Calculations on Co5PdPt2 [R3m] with PBEsol+DMFT yield an electronic specific heat coefficient of 148.32 mJ/(mol K²).

With PBEsol+DMFT, we obtain for CrIr3 [Pm-3m] (+0.75% biaxial strain in the (110) plane) an electronic specific heat coefficient of 18.412 mJ/(mol K²).

Calculations on the (001) face of Al4Ge2NiSc2 [I4/mmm] (9.3 Å film) with PBEsol+DMFT yield an electronic specific heat coefficient of 12.627 mJ/(mol K²).

Calculations on In2PTi2 [R-3m] with PBEsol+DMFT yield an electronic specific heat coefficient of 8.390 mJ/(mol K²).

With PBEsol+DMFT, we obtain for C2SiV [R3m] (on the lattice of MoSiC2) an electronic specific heat coefficient of 7.952 mJ/(mol K²).

Calculations on Se4SnV [C2/m] with PBEsol+DMFT yield an electronic specific heat coefficient of 22.140 mJ/(mol K²).

With PBEsol+DMFT, we obtain for CaRu2As2 [I4/mmm] an electronic specific heat coefficient of 3.705 mJ/(mol K²).

Calculations on the (0001) face of Co [P6/mmm] (10.4 Å film) with PBEsol+DMFT yield an electronic specific heat coefficient of 17.00 mJ/(mol K²).